DFT results

Crystal  Space group  Method  Remark  Result
hexagonal HfNi2Zn3  P6/mmm  DFT (r2SCAN)  -  modulus of the nickel nuclear quadrupole coupling e²Qq/h 6.44 MHz; Ni NQR frequency ν_NQR (highest line) 3.22 MHz; main component Vzz of the EFG tensor at Zn 5.61 ×10²¹ V/m²; asymmetry parameter of the electric field gradient at Zn 0.76; modulus of the zinc nuclear quadrupole coupling e²Qq/h 16.6 MHz; Zn NQR frequency ν_NQR (highest line) 4.56 MHz
Ruddlesden-Popper Ba3Zr2S7  I4/mmm  HSE06+SOC  -  thermopower S (undoped, T = 600 K) -790 μV/K; thermopower S (undoped, T = 900 K) -554 μV/K
monoclinic Ag2CuPO4  P21/c  r2SCAN+rVV10  the magnetic order is undecided  magnetic moment per atom 0.12 μ_B/atom
cubic In3Ga  Pm-3m  DFT-PBEsol  -  lowest zone-center optical phonon frequency (negative if imaginary) 55.50 cm-1